| compound | symmetry | theory | remark | K/μ | longitudinal wave velocity [km s⁻¹] | transverse sound velocity [km s⁻¹] | Debye sound velocity v_D [km s⁻¹] | Θ_D [K] | κ_min [W/(m·K)] |
|---|---|---|---|---|---|---|---|---|---|
| Mg2TiRh4Ga | P4/mmm | DFT (r2SCAN) | metallic, and in good metals electrons carry most of the heat | 2.00 | 5.88 | 3.22 | 3.59 | 442 | 1.2 |